Formula; Space group; Theory; Result
PrCoSn2; No. 11; r²SCAN; "unit cell volume 186.7 Å³; number of atoms in the cell 8; volume per atom 23.34 Å³"
strontium hafnium selenide; No. 99; r²SCAN; "unit cell volume 142.7 Å³; number of atoms in the cell 5; volume per atom 28.54 Å³"
Cu27Se16; Pm; r²SCAN; "unit cell volume 748.2 Å³; number of formula units Z 1"
NbS2; R-3m; rVV10; "unit cell volume (hexagonal axes) 183.7 Å³; number of atoms in the cell 9"